Compound & Space group & Functional & Remark & Formation energy [eV/atom] \\
\hline
Ta-Ni-Pd compound TaNi2Pd & I4/mmm & r²SCAN & - & -0.3 \\
antifluorite Be2Si & - & DFT-LDA & - & 0.2 \\
magnesium metastannate (MgSnO3) & Pnma & HSE & - & -2.1 \\
InGaAlP3 (indium gallium aluminum phosphide) & Cmc2_1 & GGA-PBEsol & - & -0.4 \\
Pd-Zn-Hg compound Pd10ZnHg & C2/m & GAM & - & -0.2 \\
La-Al compound La3Al & Pmmn & r²SCAN & - & -0.2 \\
MnCoNi2Al4 & P4/mmm & HSE & doubtful: it includes the strain energy of another functional's geometry & -0.3 \\
Al3Si2As3 & Pmn2_1 & r²SCAN & - & -0.4 \\
C18H15ISn & P-1 & r²SCAN+rVV10 & - & 0.0 \\
La-Y-Ag-Al compound LaYAgAl & P4mm & rev-vdW-DF2 & doubtful: it includes the strain energy of another functional's geometry & -0.4 \\
Pd-Ag-Au-Sn compound Pd6Ag3AuSn2 & Cm & r²SCAN & - & -0.3 \\
Lu-Mn-Ni-Ga compound Lu2Mn3NiGa4 & C222 & HSE & not the ground state; doubtful & -0.4 \\
K2Au2Se3S & Amm2 & r²SCAN+D3(BJ) & doubtful: it includes the strain energy of another functional's geometry & -0.7 \\
Ti4Pt4In2BiSb & I-4 & vdW-DF3-opt2 & - & -0.7 \\
Ga2AlN2P & Imm2 & WC & - & -0.5 \\
NiCr2TiO6 (nickel chromium titanium oxide) & R3 & r²SCAN+U & - & -2.4 \\
YSBr & Pmmn & MACE-MPA-0 (machine-learned potential) & doubtful: it includes the strain energy of another functional's geometry & -2.1 \\
Tl2Po3 & C2/c & r²SCAN+rVV10 & - & -0.2 \\
Be2SnGeP4 & I-4 & HSE & - & -0.3 \\
Ca3YGe2SbTeO14 & Pmna & HSE & - & -2.3 \\
Ga5N3As2 & C2 & GGA-PBEsol & - & -0.3 \\
RuAg2O2F4 & C2/m & SevenNet-0 (machine-learned potential) & - & -1.1 \\
Ag2Cl2F & Cc & r²SCAN & - & -0.8 \\
Co-Ni-Rh compound Co4Ni4Rh & I4/mmm & r²SCAN & - & 0.0 \\
Sc-Fe-Ir compound Sc4FeIr3 & I4/mmm & r²SCAN & - & -0.8 \\
Nb3RuCN3 & Pm & r²SCAN+SOC & doubtful: it includes the strain energy of another functional's geometry & -0.7 \\
RbSnGaF6 (rubidium tin gallium fluoride) & P1 & PET-MAD-S 1.6 (machine-learned potential) & doubtful & -2.8 \\
C6H8N2O4 & P2_1/c & r²SCAN+D3(BJ) & - & -0.5 \\
Cs4InBr6 (cesium indium bromide) & P4/mnc & r²SCAN+rVV10 & - & -1.7 \\
MnGeO4 & P4_2/m & r²SCAN & - & -1.9 \\
Pd2B (palladium boride) & I4/mcm & DFT-LDA & doubtful: it includes the strain energy of another functional's geometry & -0.1 \\
Fe3C2 & Cmcm & DFT-LDA & doubtful: it includes the strain energy of another functional's geometry & 0.0 \\